First-principles data

| compound | space group | theory | result |
|---|---|---|---|
| BaSrAuAg | F-43m | PET-OMat-S (machine-learned potential) | unit cell volume (Z = 4) 510.5 Å³ |
| 2H-tungsten(IV) selenide | - | DFT (LDA) | unit cell volume 116.8 Å³; number of formula units Z 2 |